Computed values

When CaAu2Ge2 [I4/mmm, No. 139] is calculated with GGA-PBEsol, the frequency of the lowest Γ-point optical mode (negative values denote imaginary frequencies) is -27.29 cm⁻¹.

When Ce on the Zn site in ZnWN2 [P6_3/mmc, No. 194] is calculated with r2SCAN with HSE06 band edges (remark: further charges may be stable), the E_ZPL (electron capture, initial charge +2) is 0.55 eV, the E_rel (e⁻ capture at q = +2) is 0.13 eV, the photoluminescence peak energy for radiative recombination of a conduction-band electron with the defect in charge state +2 is 0.42 eV and the PL FWHM (300 K, electron capture, initial charge +2) is 0.20 eV.

We ran rVV10 on NaZnCl3 [Cmc2_1, No. 36] and found that its D_calc is 2.636 g/cm^3, its average nearest-neighbour interatomic distance is 2.373 Å, its unit-cell parameter a is 3.860 Å, its b is 19.66 Å, its c-axis lattice parameter is 6.465 Å and its average distance from the Na site to its 5 nearest neighbors is 2.740 Å.

When holes in AgSnSeF [P4/nmm, No. 129] is calculated with HSE06 + spin-orbit coupling, the maximum PF/τ at room temperature is 37 ×10¹⁰ W/(m K² s), the maximum PF/τ at 600 K is 70 ×10¹⁰ W/(m K² s) and the maximum PF/τ at 900 K is 94 ×10¹⁰ W/(m K² s).